{"compound": "IrAsTe", "space_group": "P21/c", "system": "(001) surface, 12.4 Å film", "method": "HSE", "computed band gap [eV]": 0.6}
{"compound": "Fe3Ir3Ga2", "space_group": "#47", "method": "r²SCAN", "gallium 4p occupation number per atom": 2.5, "band center ε_4p − E_F of occupied Ga states [eV]": -4.87}
{"compound": "YRhTe", "space_group": "#216", "method": "HSE", "computed band gap [eV]": 0.9}
{"compound": "AlAs", "space_group": "#136", "method": "r2SCAN+rVV10", "G-modulus [GPa]": 24, "Young's modulus [GPa]": 64, "lab value": "AlAs (F-43m): shear modulus 42.4 GPa, Young's modulus 116 GPa"}
{"compound": "Cu2SiSe2Te", "space_group": "#44", "method": "HSE", "remark": "doubtful: it includes the strain energy of another functional's geometry", "formation energy from the elements [eV per atom]": -0.4}
{"compound": "Ba3Zn6Si4TeO20", "space_group": "C2/m", "method": "HSE", "electronic dielectric constant": 3.07, "real part of the refractive index": 1.75, "Δn": 0.030, "normal-incidence reflectivity from ε_∞": 0.075, "electronic polarizability volume [Å³ per formula unit]": 44.0}
{"compound": "SrCrTeO6", "space_group": "#149", "method": "r²SCAN", "Cr NQCC (absolute value) [MHz]": 30.7, "highest pure quadrupole resonance frequency of chromium [MHz]": 15.4, "V_zz at the Te nucleus [×10²¹ V/m²]": -6.11, "Te-site field-gradient asymmetry parameter": 0.82, "V_zz at the O nucleus [×10²¹ V/m²]": 9.69, "O-site field-gradient asymmetry parameter": 0.72}
{"compound": "TiTaNb2", "space_group": "#123", "method": "r²SCAN", "R at λ = 450 nm [%]": 49, "R at λ = 550 nm [%]": 44, "R at λ = 633 nm [%]": 56, "R at λ = 650 nm [%]": 60}
{"compound": "Pb0.75Mn0.25Se", "space_group": "Fm-3m", "system": "random alloy", "method": "r2SCAN+rVV10", "avg. NN spacing (Pb–Se) [Å]": 3.06, "avg. NN spacing (Mn–Se) [Å]": 2.83}
{"compound": "rhombohedral Bi2Se3", "space_group": "#166", "system": "Sb substituting for Se (SbSe) (3-fold site), on 1 of 21 sublattice sites", "method": "HSE06+D3(BJ)", "remark": "doubtful: it includes the strain energy of another functional's geometry", "substitution energy [eV]": 1.5}
{"compound": "YPd5Si", "space_group": "#123", "method": "r²SCAN", "volume-normalised absorption cross-section of a small spherical particle in water over 400–700 nm [μm²/μm³]": 13, "volume-normalised absorption cross-section of a small spherical particle in water over 700–1350 nm [μm²/μm³]": 3.4}
{"compound": "UGeCl6", "space_group": "#148", "method": "r2SCAN+U", "electron eff. mass (ab plane) [m0]": 4.1, "effective mass of electrons along the crystallographic c axis [m0]": 3.5}